RuIrTaSe$_{6}$ in Pmn2$_{1}$, no. 31 by DFT (r2SCAN) → unit cell volume (Z = 4) 813.2 Å³
Zr$_{2}$BTe in P6$_{3}$/mmc, no. 194 by r²SCAN+SOC → volume of the conventional unit cell 155.3 Å³, number of formula units Z 2
ScNbW$_{4}$ in F$\bar{4}$3m, no. 216 by DFT (r2SCAN) → volume of the conventional unit cell (24 atoms) 427.5 Å³
Mg3ZnO4 in P3m1 by PET-OMat-S (machine-learned potential) → unit cell volume 98.32 Å³, number of formula units Z 1
LiSr$_{3}$NbO$_{6}$ in R$\bar{3}$c, no. 167 by PW91 → unit cell volume (hexagonal axes, 66 atoms) 946.8 Å³
Ba$_{2}$HfMoO$_{6}$ in P4/mmm, no. 123 by r²SCAN+U → conventional cell volume 140.9 Å³, number of atoms in the cell 10
NiAl$_{4}$Pb in P4/mmm, no. 123 by hybrid DFT (HSE06) → unit cell volume 115.1 Å³, number of atoms in the cell 6, volume per atom 19.18 Å³
ScAu$_{5}$ in P$\bar{6}$2m, no. 189 by DFT (PBEsol) → cell volume 104.0 Å³, number of formula units Z 1